With HSE06+SOC, we obtain for mobile holes (h⁺) in pre-perovskite lead titanate a 600 K Seebeck coefficient when doped to 1e+18 carriers per cubic centimeter of 653 μV/K, a 600 K Seebeck coefficient when doped to 1e+19 carriers per cubic centimeter of 456 μV/K, a 600 K Seebeck coefficient when doped to 1e+20 carriers per cubic centimeter of 271 μV/K and a 600 K Seebeck coefficient when doped to 1e+21 carriers per cubic centimeter of 144 μV/K. With r²SCAN+SOC, we obtain for conduction electrons in Cu2 O7 Sr4 (P2$_1$/c, No. 14) (remark: The undoped crystal's own electrons and holes change the coefficient by 10 μV/K or more up to 10¹⁹ per cm³ at 900 K, and the second set's often at heavier doping and lower temperature too. Those values hang on the gap, and on giving electrons and holes the same relaxation time. r2SCAN usually makes a gap too narrow) a 600 K Seebeck coefficient when doped to 1e+18 carriers per cubic centimeter of -742 μV/K, a 600 K Seebeck coefficient when doped to 1e+19 carriers per cubic centimeter of -546 μV/K, a 600 K Seebeck coefficient when doped to 1e+20 carriers per cubic centimeter of -347 μV/K and a 600 K Seebeck coefficient when doped to 1e+21 carriers per cubic centimeter of -150 μV/K. With HSE06+SOC, we obtain for mobile holes (h⁺) in gamma′-gallium selenide a 600 K Seebeck coefficient when doped to 1e+18 carriers per cubic centimeter of 516 μV/K, a 600 K Seebeck coefficient when doped to 1e+19 carriers per cubic centimeter of 320 μV/K, a 600 K Seebeck coefficient when doped to 1e+20 carriers per cubic centimeter of 143 μV/K and a 600 K Seebeck coefficient when doped to 1e+21 carriers per cubic centimeter of 38 μV/K. Calculations on mobile holes (h⁺) in Ba4 Nb2 O12 W1 (R3m, No. 160) with HSE06+SOC (remark: The holes are so heavy that they may hop rather than move in bands, which the calculation assumes) yield a 600 K Seebeck coefficient when doped to 1e+18 carriers per cubic centimeter of 833 μV/K, a 600 K Seebeck coefficient when doped to 1e+19 carriers per cubic centimeter of 635 μV/K, a 600 K Seebeck coefficient when doped to 1e+20 carriers per cubic centimeter of 436 μV/K and a 600 K Seebeck coefficient when doped to 1e+21 carriers per cubic centimeter of 236 μV/K. With r²SCAN+SOC, we obtain for conduction electrons in H14 Mg3 Yb4 (P-62m, No. 189) (remark: The undoped crystal's own electrons and holes change the coefficient by 10 μV/K or more up to 10¹⁸ per cm³ at 300 K, up to 10²⁰ at 600 K and up to 10²⁰ at 900 K, and the second set's often at heavier doping and lower temperature too. Those values hang on the gap, and on giving electrons and holes the same relaxation time. r2SCAN usually makes a gap too narrow. HSE06 gives these bands a gap of 1.83 eV) a 600 K Seebeck coefficient when doped to 1e+18 carriers per cubic centimeter of -336 μV/K, a 600 K Seebeck coefficient when doped to 1e+19 carriers per cubic centimeter of -332 μV/K, a 600 K Seebeck coefficient when doped to 1e+20 carriers per cubic centimeter of -284 μV/K and a 600 K Seebeck coefficient when doped to 1e+21 carriers per cubic centimeter of -129 μV/K. With r²SCAN+SOC, we obtain for mobile holes (h⁺) in Ge3 Se1 Te2 (P3m1, No. 156) (remark: The undoped crystal's own electrons and holes change the coefficient by 10 μV/K or more up to 10¹⁸ per cm³ at 600 K and up to 10¹⁹ at 900 K, and the second set's often at heavier doping and lower temperature too. Those values, of which some even have their sign reversed, hang on the gap, and on giving electrons and holes the same relaxation time. r2SCAN usually makes a gap too narrow. HSE06 gives these bands a gap of 0.57 eV) a 600 K Seebeck coefficient when doped to 1e+18 carriers per cubic centimeter of 204 μV/K, a 600 K Seebeck coefficient when doped to 1e+19 carriers per cubic centimeter of 350 μV/K, a 600 K Seebeck coefficient when doped to 1e+20 carriers per cubic centimeter of 182 μV/K and a 600 K Seebeck coefficient when doped to 1e+21 carriers per cubic centimeter of 73 μV/K. With r²SCAN+SOC, we obtain for conduction electrons in Cd2 Mg1 S3 (Cmc2$_1$, No. 36) a 600 K Seebeck coefficient when doped to 1e+18 carriers per cubic centimeter of -392 μV/K, a 600 K Seebeck coefficient when doped to 1e+19 carriers per cubic centimeter of -204 μV/K and a 600 K Seebeck coefficient when doped to 1e+20 carriers per cubic centimeter of -67 μV/K. With r²SCAN+SOC, we obtain for conduction electrons in hexagonal barium titanium sulfide (P6$_3$/mmc, No. 194) (remark: The undoped crystal's own electrons and holes change the coefficient by 10 μV/K or more up to 10²⁰ per cm³ at 300 K, up to 10²⁰ at 600 K and up to 10²⁰ at 900 K, and the second set's often at heavier doping and lower temperature too. Those values hang on the overlap, and on giving electrons and holes the same relaxation time. r2SCAN can close a real gap. HSE06 gives these bands a gap of 0.17 eV) a 600 K Seebeck coefficient when doped to 1e+18 carriers per cubic centimeter of -13 μV/K, a 600 K Seebeck coefficient when doped to 1e+19 carriers per cubic centimeter of -20 μV/K, a 600 K Seebeck coefficient when doped to 1e+20 carriers per cubic centimeter of -74 μV/K and a 600 K Seebeck coefficient when doped to 1e+21 carriers per cubic centimeter of -62 μV/K. With HSE06+SOC, we obtain for mobile holes (h⁺) in Cd1 Cu2 O4 (I4$_1$/a, No. 88) a 600 K Seebeck coefficient when doped to 1e+18 carriers per cubic centimeter of 763 μV/K, a 600 K Seebeck coefficient when doped to 1e+19 carriers per cubic centimeter of 564 μV/K, a 600 K Seebeck coefficient when doped to 1e+20 carriers per cubic centimeter of 367 μV/K and a 600 K Seebeck coefficient when doped to 1e+21 carriers per cubic centimeter of 175 μV/K. Calculations on conduction electrons in As1 Cd1 In1 S1 (R3m, No. 160) with HSE06+SOC yield a 600 K Seebeck coefficient when doped to 1e+18 carriers per cubic centimeter of -273 μV/K and a 600 K Seebeck coefficient when doped to 1e+19 carriers per cubic centimeter of -112 μV/K. With HSE06+SOC, we obtain for mobile holes (h⁺) in Mg1 S1 Se1 Zn1 (P3m1, No. 156) a 600 K Seebeck coefficient when doped to 1e+18 carriers per cubic centimeter of 627 μV/K, a 600 K Seebeck coefficient when doped to 1e+19 carriers per cubic centimeter of 430 μV/K, a 600 K Seebeck coefficient when doped to 1e+20 carriers per cubic centimeter of 245 μV/K and a 600 K Seebeck coefficient when doped to 1e+21 carriers per cubic centimeter of 108 μV/K. Calculations on conduction electrons in Ba1 Ca1 O2 (Pnma, No. 62) with r²SCAN+SOC yield a 600 K Seebeck coefficient when doped to 1e+18 carriers per cubic centimeter of -554 μV/K, a 600 K Seebeck coefficient when doped to 1e+19 carriers per cubic centimeter of -356 μV/K, a 600 K Seebeck coefficient when doped to 1e+20 carriers per cubic centimeter of -171 μV/K and a 600 K Seebeck coefficient when doped to 1e+21 carriers per cubic centimeter of -67 μV/K. Calculations on conduction electrons in Au1 Na2 (I4/mcm, No. 140) with r²SCAN+SOC (remark: The undoped crystal's own electrons and holes change the coefficient by 10 μV/K or more up to 10²¹ per cm³ at 300 K, up to 10²¹ at 600 K and up to 10²¹ at 900 K, and the second set's often at heavier doping and lower temperature too. Those values hang on the overlap, and on giving electrons and holes the same relaxation time. r2SCAN can close a real gap) yield a 600 K Seebeck coefficient when doped to 1e+18 carriers per cubic centimeter of -4 μV/K, a 600 K Seebeck coefficient when doped to 1e+19 carriers per cubic centimeter of -4 μV/K, a 600 K Seebeck coefficient when doped to 1e+20 carriers per cubic centimeter of -4 μV/K and a 600 K Seebeck coefficient when doped to 1e+21 carriers per cubic centimeter of -3 μV/K. Calculations on conduction electrons in yttrium scandate (YScO$_3$) (Pnma, No. 62) with r²SCAN+SOC yield a 600 K Seebeck coefficient when doped to 1e+18 carriers per cubic centimeter of -817 μV/K, a 600 K Seebeck coefficient when doped to 1e+19 carriers per cubic centimeter of -618 μV/K, a 600 K Seebeck coefficient when doped to 1e+20 carriers per cubic centimeter of -421 μV/K and a 600 K Seebeck coefficient when doped to 1e+21 carriers per cubic centimeter of -233 μV/K. Calculations on mobile holes (h⁺) in silver fluorosulfate (AgSO$_3$F) (P2$_1$, No. 4) with r²SCAN+SOC (remark: The holes are so heavy that they may hop rather than move in bands, which the calculation assumes) yield a 600 K Seebeck coefficient when doped to 1e+18 carriers per cubic centimeter of 764 μV/K, a 600 K Seebeck coefficient when doped to 1e+19 carriers per cubic centimeter of 566 μV/K, a 600 K Seebeck coefficient when doped to 1e+20 carriers per cubic centimeter of 367 μV/K and a 600 K Seebeck coefficient when doped to 1e+21 carriers per cubic centimeter of 166 μV/K. With r²SCAN+SOC, we obtain for conduction electrons in In1 S3 Si1 (C2/m, No. 12) a 600 K Seebeck coefficient when doped to 1e+18 carriers per cubic centimeter of -613 μV/K, a 600 K Seebeck coefficient when doped to 1e+19 carriers per cubic centimeter of -416 μV/K, a 600 K Seebeck coefficient when doped to 1e+20 carriers per cubic centimeter of -230 μV/K and a 600 K Seebeck coefficient when doped to 1e+21 carriers per cubic centimeter of -112 μV/K. With HSE06+SOC, we obtain for conduction electrons in Ba2 Hf1 O4 (I4/mmm, No. 139) a 600 K Seebeck coefficient when doped to 1e+18 carriers per cubic centimeter of -523 μV/K, a 600 K Seebeck coefficient when doped to 1e+19 carriers per cubic centimeter of -328 μV/K, a 600 K Seebeck coefficient when doped to 1e+20 carriers per cubic centimeter of -165 μV/K and a 600 K Seebeck coefficient when doped to 1e+21 carriers per cubic centimeter of -87 μV/K. Calculations on conduction electrons in Bi1 Cs1 O2 (C2/c, No. 15) with r²SCAN+SOC yield a 600 K Seebeck coefficient when doped to 1e+18 carriers per cubic centimeter of -669 μV/K, a 600 K Seebeck coefficient when doped to 1e+19 carriers per cubic centimeter of -471 μV/K, a 600 K Seebeck coefficient when doped to 1e+20 carriers per cubic centimeter of -277 μV/K and a 600 K Seebeck coefficient when doped to 1e+21 carriers per cubic centimeter of -102 μV/K. Calculations on conduction electrons in Al1 N2 Sc1 (Pmc2$_1$, No. 26) with HSE06+SOC yield a 600 K Seebeck coefficient when doped to 1e+18 carriers per cubic centimeter of -662 μV/K, a 600 K Seebeck coefficient when doped to 1e+19 carriers per cubic centimeter of -464 μV/K, a 600 K Seebeck coefficient when doped to 1e+20 carriers per cubic centimeter of -274 μV/K and a 600 K Seebeck coefficient when doped to 1e+21 carriers per cubic centimeter of -114 μV/K. With r²SCAN+SOC, we obtain for conduction electrons in Cd5 O6 Zn1 (C2/m, No. 12) (remark: The undoped crystal's own electrons and holes change the coefficient by 10 μV/K or more up to 10¹⁸ per cm³ at 300 K, up to 10¹⁹ at 600 K and up to 10¹⁹ at 900 K, and the second set's often at heavier doping and lower temperature too. Those values hang on the gap, and on giving electrons and holes the same relaxation time. r2SCAN usually makes a gap too narrow. HSE06 gives these bands a gap of 1.02 eV) a 600 K Seebeck coefficient when doped to 1e+18 carriers per cubic centimeter of -87 μV/K, a 600 K Seebeck coefficient when doped to 1e+19 carriers per cubic centimeter of -113 μV/K and a 600 K Seebeck coefficient when doped to 1e+20 carriers per cubic centimeter of -49 μV/K. Calculations on conduction electrons in F6 Mg1 Sr1 Zn1 (P-31c, No. 163) with HSE06+SOC yield a 600 K Seebeck coefficient when doped to 1e+18 carriers per cubic centimeter of -502 μV/K, a 600 K Seebeck coefficient when doped to 1e+19 carriers per cubic centimeter of -307 μV/K and a 600 K Seebeck coefficient when doped to 1e+20 carriers per cubic centimeter of -134 μV/K. Calculations on mobile holes (h⁺) in cubic pyrochlore calcium pyroniobate with r²SCAN+SOC yield a 600 K Seebeck coefficient when doped to 1e+18 carriers per cubic centimeter of 780 μV/K, a 600 K Seebeck coefficient when doped to 1e+19 carriers per cubic centimeter of 582 μV/K, a 600 K Seebeck coefficient when doped to 1e+20 carriers per cubic centimeter of 384 μV/K and a 600 K Seebeck coefficient when doped to 1e+21 carriers per cubic centimeter of 192 μV/K. With HSE06+SOC, we obtain for holes in BiAlO3 (R3m) a 600 K Seebeck coefficient when doped to 1e+18 carriers per cubic centimeter of 780 μV/K, a 600 K Seebeck coefficient when doped to 1e+19 carriers per cubic centimeter of 582 μV/K, a 600 K Seebeck coefficient when doped to 1e+20 carriers per cubic centimeter of 388 μV/K and a 600 K Seebeck coefficient when doped to 1e+21 carriers per cubic centimeter of 214 μV/K. With HSE06+SOC, we obtain for conduction electrons in La1 Sc1 Se6 Y2 (R3, No. 146) a 600 K Seebeck coefficient when doped to 1e+18 carriers per cubic centimeter of -752 μV/K, a 600 K Seebeck coefficient when doped to 1e+19 carriers per cubic centimeter of -554 μV/K, a 600 K Seebeck coefficient when doped to 1e+20 carriers per cubic centimeter of -356 μV/K and a 600 K Seebeck coefficient when doped to 1e+21 carriers per cubic centimeter of -167 μV/K. Calculations on conduction electrons in rubidium hexafluorosilicate (Rb$_2$SiF$_6$) (Fm-3m, No. 225) with HSE06+SOC yield a 600 K Seebeck coefficient when doped to 1e+18 carriers per cubic centimeter of -502 μV/K, a 600 K Seebeck coefficient when doped to 1e+19 carriers per cubic centimeter of -307 μV/K and a 600 K Seebeck coefficient when doped to 1e+20 carriers per cubic centimeter of -130 μV/K. Calculations on electrons in MgGeSe2 (P-3m1) with HSE06+SOC yield a 600 K Seebeck coefficient when doped to 1e+18 carriers per cubic centimeter of -438 μV/K, a 600 K Seebeck coefficient when doped to 1e+19 carriers per cubic centimeter of -264 μV/K, a 600 K Seebeck coefficient when doped to 1e+20 carriers per cubic centimeter of -172 μV/K and a 600 K Seebeck coefficient when doped to 1e+21 carriers per cubic centimeter of -89 μV/K. With HSE06+SOC, we obtain for holes in InTa(PO4)2 (C2/m) a 600 K Seebeck coefficient when doped to 1e+18 carriers per cubic centimeter of 787 μV/K, a 600 K Seebeck coefficient when doped to 1e+19 carriers per cubic centimeter of 588 μV/K, a 600 K Seebeck coefficient when doped to 1e+20 carriers per cubic centimeter of 390 μV/K and a 600 K Seebeck coefficient when doped to 1e+21 carriers per cubic centimeter of 190 μV/K. Calculations on mobile holes (h⁺) in B2 Ca1 O6 Sn1 (R-3, No. 148) with HSE06+SOC yield a 600 K Seebeck coefficient when doped to 1e+18 carriers per cubic centimeter of 835 μV/K, a 600 K Seebeck coefficient when doped to 1e+19 carriers per cubic centimeter of 637 μV/K, a 600 K Seebeck coefficient when doped to 1e+20 carriers per cubic centimeter of 439 μV/K and a 600 K Seebeck coefficient when doped to 1e+21 carriers per cubic centimeter of 242 μV/K. With HSE06+SOC, we obtain for conduction electrons in Br3 In1 K1 (P-3, No. 147) a 600 K Seebeck coefficient when doped to 1e+18 carriers per cubic centimeter of -564 μV/K, a 600 K Seebeck coefficient when doped to 1e+19 carriers per cubic centimeter of -367 μV/K and a 600 K Seebeck coefficient when doped to 1e+20 carriers per cubic centimeter of -180 μV/K. Calculations on mobile holes (h⁺) in Ge1 O5 Sn3 (P2$_1$, No. 4) with r²SCAN+SOC yield a 600 K Seebeck coefficient when doped to 1e+18 carriers per cubic centimeter of 577 μV/K, a 600 K Seebeck coefficient when doped to 1e+19 carriers per cubic centimeter of 380 μV/K, a 600 K Seebeck coefficient when doped to 1e+20 carriers per cubic centimeter of 196 μV/K and a 600 K Seebeck coefficient when doped to 1e+21 carriers per cubic centimeter of 72 μV/K. Calculations on mobile holes (h⁺) in potassium orthosilicate (K$_4$SiO$_4$) (P2$_1$/c, No. 14) with HSE06+SOC (remark: The holes are so heavy that they may hop rather than move in bands, which the calculation assumes) yield a 600 K Seebeck coefficient when doped to 1e+18 carriers per cubic centimeter of 827 μV/K, a 600 K Seebeck coefficient when doped to 1e+19 carriers per cubic centimeter of 628 μV/K, a 600 K Seebeck coefficient when doped to 1e+20 carriers per cubic centimeter of 430 μV/K and a 600 K Seebeck coefficient when doped to 1e+21 carriers per cubic centimeter of 231 μV/K. Calculations on electrons in Y3BiO6 (Cmc21) with HSE06+SOC yield a 600 K Seebeck coefficient when doped to 1e+18 carriers per cubic centimeter of -592 μV/K, a 600 K Seebeck coefficient when doped to 1e+19 carriers per cubic centimeter of -395 μV/K, a 600 K Seebeck coefficient when doped to 1e+20 carriers per cubic centimeter of -206 μV/K and a 600 K Seebeck coefficient when doped to 1e+21 carriers per cubic centimeter of -68 μV/K.